Calculated properties

ordered Sn0.5Si0.5O2 [#65] | r2SCAN meta-GGA | lowest optical phonon frequency at Γ (imaginary shown as negative) 149.3 cm^-1 | direction-averaged CLTE at room temperature 4.085 10⁻⁶/K | Grüneisen coefficient at a temperature of 300 K 1.129 | heat capacity at constant pressure (300 K) 50.10 J/(mol K) | S(298.15 K) 40.47 J/(mol K)
WRh2Al intermetallic [#123] | r2SCAN meta-GGA | lowest optical phonon frequency at Γ (imaginary shown as negative) 140.0 cm^-1 | direction-averaged CLTE at room temperature 7.281 10⁻⁶/K | Grüneisen coefficient at a temperature of 300 K 2.097 | heat capacity at constant pressure (300 K) 93.24 J/(mol K) | S(298.15 K) 114.60 J/(mol K)
palladium silver oxide (PdAgO2) [#12] | DFT (PBEsol) | lowest optical phonon frequency at Γ (imaginary shown as negative) 67.57 cm^-1 | direction-averaged CLTE at room temperature 1.702 10⁻⁶/K | Grüneisen coefficient at a temperature of 300 K 0.130 | heat capacity at constant pressure (300 K) 78.88 J/(mol K) | S(298.15 K) 94.48 J/(mol K)
marcasite-type FeSe2 [#58], at a pressure of 4 GPa | PET-OMAD-S (machine-learned potential) | lowest optical phonon frequency at Γ (imaginary shown as negative) 141.2 cm^-1 | direction-averaged CLTE at room temperature 8.908 10⁻⁶/K | Grüneisen coefficient at a temperature of 300 K 1.576 | heat capacity at constant pressure (300 K) 68.37 J/(mol K) | S(298.15 K) 76.92 J/(mol K) [measured: FeSe2 (Pnnm) at ambient pressure: standard entropy 86.82 J/(mol K) (298 K); FeSe2 (marcasite, Pnnm) at ambient pressure: heat capacity 72.96 J/(mol K) (298.68 K)]
Al4PAs3 [I-42m] | DFT (PBEsol) | lowest optical phonon frequency at Γ (imaginary shown as negative) 98.89 cm^-1 | average ε∞ 9.222 | direction-averaged CLTE at room temperature 3.277 10⁻⁶/K | Grüneisen coefficient at a temperature of 300 K 0.460 | heat capacity at constant pressure (300 K) 174.08 J/(mol K) | S(298.15 K) 210.00 J/(mol K)
Mg3RhAg2 [P4/mmm] | DFT (PBEsol) | lowest optical phonon frequency at Γ (imaginary shown as negative) 80.62 cm^-1 | direction-averaged CLTE at room temperature 17.11 10⁻⁶/K | Grüneisen coefficient at a temperature of 300 K 1.853 | heat capacity at constant pressure (300 K) 144.90 J/(mol K) | S(298.15 K) 205.86 J/(mol K)
CdSiPAs [#24] | r2SCAN meta-GGA | lowest optical phonon frequency at Γ (imaginary shown as negative) 58.89 cm^-1 | direction-averaged CLTE at room temperature 5.185 10⁻⁶/K | Grüneisen coefficient at a temperature of 300 K 0.727 | heat capacity at constant pressure (300 K) 88.28 J/(mol K) | S(298.15 K) 118.84 J/(mol K)
Lu2PtPd intermetallic [#225] | DFT (PBEsol) | lowest optical phonon frequency at Γ (imaginary shown as negative) 71.66 cm^-1 | direction-averaged CLTE at room temperature 11.64 10⁻⁶/K | Grüneisen coefficient at a temperature of 300 K 2.048 | heat capacity at constant pressure (300 K) 101.76 J/(mol K) | S(298.15 K) 192.56 J/(mol K)
calcium hafnium nitride (CaHfN2) [#166] | DFT (PBEsol) | lowest optical phonon frequency at Γ (imaginary shown as negative) 140.7 cm^-1 | direction-averaged CLTE at room temperature 8.167 10⁻⁶/K | α⊥c(300 K) 8.045 10⁻⁶/K | c-axis coefficient of thermal expansion (CTE) at room temperature 8.412 10⁻⁶/K | Grüneisen coefficient at a temperature of 300 K 1.737 | heat capacity at constant pressure (300 K) 80.00 J/(mol K)
Ba2PCl [#166] | PET-OMAD-S (machine-learned potential) | lowest optical phonon frequency at Γ (imaginary shown as negative) 71.92 cm^-1 | direction-averaged CLTE at room temperature 22.40 10⁻⁶/K | Grüneisen coefficient at a temperature of 300 K 1.637 | heat capacity at constant pressure (300 K) 100.12 J/(mol K) | S(298.15 K) 174.76 J/(mol K)
CrB-type YSi | PET-OMAD-S (machine-learned potential) | lowest optical phonon frequency at Γ (imaginary shown as negative) 148.4 cm^-1 | direction-averaged CLTE at room temperature 9.062 10⁻⁶/K | Grüneisen coefficient at a temperature of 300 K 1.337 | heat capacity at constant pressure (300 K) 45.96 J/(mol K) | S(298.15 K) 56.14 J/(mol K)
half-Heusler HfIrSb [#216] | r2SCAN meta-GGA | lowest optical phonon frequency at Γ (imaginary shown as negative) 163.2 cm^-1 | direction-averaged CLTE at room temperature 6.244 10⁻⁶/K | Grüneisen coefficient at a temperature of 300 K 1.687 | heat capacity at constant pressure (300 K) 72.33 J/(mol K) | S(298.15 K) 106.77 J/(mol K)